Computed values

Sr2IrN in P4/mmm was studied in r²SCAN+rVV10, where its product of resistivity and electron mean free path along the least favourable axis equals 68.2 ×10⁻¹⁶ Ω m². Pd₂PtY₈ in #12 was studied in DFT-r2SCAN, where its product of resistivity and electron mean free path along the least favourable axis equals 36.7 ×10⁻¹⁶ Ω m² and its current spin polarisation P equals 13 %. Ru₂Ta in #62 was studied in DFT-r2SCAN, where its product of resistivity and electron mean free path along the least favourable axis equals 28.9 ×10⁻¹⁶ Ω m². Within DFT-r2SCAN, CuHfS₄Sn in #74 is found to have a product of resistivity and electron mean free path along the least favourable axis of 49.0 ×10⁻¹⁶ Ω m². Within DFT-r2SCAN, FePt₂Zr in #139 is found to have a product of resistivity and electron mean free path along the least favourable axis of 13.8 ×10⁻¹⁶ Ω m² and a current spin polarisation P of -13 %. Ti2InC in P63/mmc was studied in DFT-r2SCAN, where its product of resistivity and electron mean free path along the least favourable axis equals 85.2 ×10⁻¹⁶ Ω m². Pd9PtBi2 in P4/mmm was studied in DFT-r2SCAN, where its product of resistivity and electron mean free path along the least favourable axis equals 26.0 ×10⁻¹⁶ Ω m². FeHf₆P₂ in #189 was studied in DFT-r2SCAN, where its product of resistivity and electron mean free path along the least favourable axis equals 49.9 ×10⁻¹⁶ Ω m². Al₂Au₄Ti₃ in #164 was studied in DFT-r2SCAN, where its product of resistivity and electron mean free path along the least favourable axis equals 21.7 ×10⁻¹⁶ Ω m² and its current spin polarisation P equals 8 %. Within DFT-r2SCAN, Ca2Ir4AlSi3 in P-4m2 is found to have a product of resistivity and electron mean free path along the least favourable axis of 27.7 ×10⁻¹⁶ Ω m². Ti4PN3 in P63/mmc was studied in DFT-r2SCAN, where its product of resistivity and electron mean free path along the least favourable axis equals 22.1 ×10⁻¹⁶ Ω m². Within DFT-r2SCAN, Al₃Au₄Y₂Zn in #115 is found to have a product of resistivity and electron mean free path along the least favourable axis of 22.8 ×10⁻¹⁶ Ω m². CrW₂ in #139 was studied in DFT-r2SCAN, where its product of resistivity and electron mean free path along the least favourable axis equals 9.22 ×10⁻¹⁶ Ω m². Ca6InAl2 in Immm was studied in DFT-r2SCAN, where its product of resistivity and electron mean free path along the least favourable axis equals 71.6 ×10⁻¹⁶ Ω m² and its current spin polarisation P equals 16 %. Y₂Zn₆Zr in #191 was studied in DFT-r2SCAN, where its product of resistivity and electron mean free path along the least favourable axis equals 24.1 ×10⁻¹⁶ Ω m² and its current spin polarisation P equals -7 %. Ag₅EuIn in #62 was studied in DFT-r2SCAN, where its product of resistivity and electron mean free path along the least favourable axis equals 30.7 ×10⁻¹⁶ Ω m². Within DFT-r2SCAN, divanadium carbide (V₂C) in #62 is found to have a product of resistivity and electron mean free path along the least favourable axis of 35.2 ×10⁻¹⁶ Ω m². Within DFT-r2SCAN, pentacopper silicide (Cu₅Si) in #189 is found to have a product of resistivity and electron mean free path along the least favourable axis of 9.07 ×10⁻¹⁶ Ω m². Y3BiP2 in P-3m1 was studied in r²SCAN+rVV10, where its product of resistivity and electron mean free path along the least favourable axis equals 89.1 ×10⁻¹⁶ Ω m². Ir₃MgRh₄ in #12 was studied in DFT-r2SCAN, where its product of resistivity and electron mean free path along the least favourable axis equals 10.1 ×10⁻¹⁶ Ω m². Pt₄Rh in #87 was studied in DFT-r2SCAN, where its product of resistivity and electron mean free path along the least favourable axis equals 5.49 ×10⁻¹⁶ Ω m² and its current spin polarisation P equals 0.0 %. As₂AuSn₄ in #2 was studied in r²SCAN+rVV10, where its product of resistivity and electron mean free path along the least favourable axis equals 20.3 ×10⁻¹⁶ Ω m². BMgPt₂Rh in #123 was studied in DFT-r2SCAN, where its product of resistivity and electron mean free path along the least favourable axis equals 158 ×10⁻¹⁶ Ω m². Cr₇V₃ in #12 was studied in DFT-r2SCAN, where its product of resistivity and electron mean free path along the least favourable axis equals 13.9 ×10⁻¹⁶ Ω m² and its current spin polarisation P equals 8 %. Within DFT-r2SCAN, Ge₃La₂Ni₄Sb in #99 is found to have a product of resistivity and electron mean free path along the least favourable axis of 14.1 ×10⁻¹⁶ Ω m². PtAuZn2 in Pmm2 was studied in DFT-r2SCAN, where its product of resistivity and electron mean free path along the least favourable axis equals 17.3 ×10⁻¹⁶ Ω m². CrFe₂Mn in #99 was studied in DFT-r2SCAN, where its product of resistivity and electron mean free path along the least favourable axis equals 15.6 ×10⁻¹⁶ Ω m² and its current spin polarisation P equals 65 %. Within DFT-r2SCAN, Au₄Ge₂Y₃ in #12 is found to have a product of resistivity and electron mean free path along the least favourable axis of 38.8 ×10⁻¹⁶ Ω m². Lu3NiRh2 in P4/mmm was studied in DFT-r2SCAN, where its product of resistivity and electron mean free path along the least favourable axis equals 16.1 ×10⁻¹⁶ Ω m². Within DFT-r2SCAN, Dy₂Ge₅Rh₃ in #72 is found to have a product of resistivity and electron mean free path along the least favourable axis of 33.8 ×10⁻¹⁶ Ω m². BaSe₆Ta₃ in #193 was studied in r²SCAN+rVV10, where its product of resistivity and electron mean free path along the least favourable axis equals 104 ×10⁻¹⁶ Ω m². Within DFT-r2SCAN, CaS₄ScY₂ in #10 is found to have a product of resistivity and electron mean free path along the least favourable axis of 16.2 ×10⁻¹⁶ Ω m².